formula & space group & method & remark & result \\
\hline
Sc6In2CN & Fm-3m & PBE & - & unit-cell volume 734.0 Å³; number of atoms in the cell 40; volume per atom 18.35 Å³ \\
NbCoCu & Imma & PBEsol & - & cell volume (12 atoms) 153.0 Å³ \\
Ti2VAu & Ama2 & PBEsol & - & volume of the unit cell (16 atoms) 244.0 Å³ \\
Zn2NiTeO6 & C2/c & r2SCAN+U & - & unit-cell volume (Z = 4) 434.0 Å³; volume per atom 10.85 Å³ \\
YSc2AlC & P4/mmm & r2SCAN & - & unit cell volume (Z = 1) 99.77 Å³ \\
FrAlGe & P4/nmm & PET-MAD-S 1.6 (machine-learned potential) & doubtful: it relaxed to a cell whose proportions differ from the given one's by over 8% & cell volume V (Z = 2) 214.6 Å³ \\
CaLi & Pm-3m & MS2 & - & unit cell volume 62.64 Å³; number of formula units Z 1 \\
RbSmC2O6 & C2/c & PBEsol & - & unit cell volume 562.6 Å³; number of formula units Z 4 \\
alumotantite (AlTaO4) & - & PBE & - & unit cell volume 245.2 Å³; number of formula units Z 4 \\
Ba5RhAu2 & Pbam & PBEsol & - & unit cell volume 559.4 Å³; number of formula units Z 2; volume per atom 34.97 Å³ \\
Fr8ZrSnTe8 & Amm2 & r2SCAN & - & unit cell volume 1951 Å³; number of atoms in the cell 36 \\
Sc3Zr6Ga2Ge6Te & P-4m2 & r2SCAN+rVV10 & - & cell volume V (Z = 2) 700.9 Å³ \\
PdAl2 & Fm-3m & PBE & - & unit cell volume (Z = 4) 210.0 Å³ \\
TiSnS2 & R-3m & r2SCAN & - & conventional cell volume (hexagonal axes) 254.5 Å³; number of atoms in the cell 12 \\
SnO2 & P6_3/mmc & r2SCAN & - & unit cell volume 345.5 Å³; number of atoms in the cell 12 \\
Ag5CuSn2 & P2_1/m & PET-OMat-S (machine-learned potential) & - & unit cell volume (Z = 2) 298.9 Å³; volume per atom 18.68 Å³ \\